Computed values

Formula & Symmetry & Theory & Remark & Result \\
\hline
PdCu$_5$V$_2$ & C222 & r²SCAN & not the ground state & cell volume V 204.1 Å³; number of formula units Z 2 \\
CaSr$_2$F$_7$ & C2/m & r²SCAN & - & cell volume V (20 atoms) 282.0 Å³ \\
BiGaAu$_6$ & Pmm2 & PET-MAD-S 1.6 (machine-learned potential) & doubtful: it relaxed to a cell whose proportions differ from the given one's by over 8% & cell volume V 158.7 Å³; number of atoms in the cell 8 \\
Rb3AlO3 & C2/m & r²SCAN & - & cell volume V 544.3 Å³; number of atoms in the cell 28 \\
AlB2-type Ni$_2$Th & - & r2SCAN+rVV10 & - & cell volume V 53.65 Å³; number of formula units Z 1 \\
Hg$_2$Ba$_2$LiRbSe$_2$S$_2$F$_2$ & C2/m & r2SCAN+rVV10 & - & cell volume V 1168 Å³; number of formula units Z 4 \\
InCu$_4$Zn & F$\bar{4}$3m & GGA-PBEsol & - & cell volume V (24 atoms) 325.2 Å³ \\
BaAu2SiS4 & I222 & r2SCAN+rVV10 & - & cell volume V (Z = 2) 383.7 Å³; volume per atom 23.98 Å³ \\
PdRhTe2 & Pmma & r²SCAN & - & cell volume V 167.7 Å³; number of formula units Z 2 \\
GaSb3Te6 & R3m & HSE06+D3 & - & cell volume V (hexagonal axes) 870.3 Å³; number of formula units Z 3 \\
Heusler Pd$_2$LiGe & Fm$\bar{3}$m & r²SCAN & - & cell volume V (16 atoms) 218.7 Å³ \\
TlYSSe & R3m & GGA-PBE & - & cell volume V (hexagonal axes, 12 atoms) 336.2 Å³ \\
Zr$_2$ScO$_5$Br & Pmmn & r2SCAN+D4 & - & cell volume V 253.4 Å³; number of formula units Z 2 \\
Co3IrGa4 & Pmmm & PET-OMat-S (machine-learned potential) & - & cell volume V (8 atoms) 101.2 Å³; volume per atom 12.65 Å³ \\
Nb3Ni2Si3Ge & Cm & GGA-PBEsol & - & cell volume V 252.2 Å³; number of atoms in the cell 18 \\
Pb$_2$SSe & R$\bar{3}$m & rSCAN & - & cell volume V (hexagonal axes) 333.2 Å³; number of formula units Z 3 \\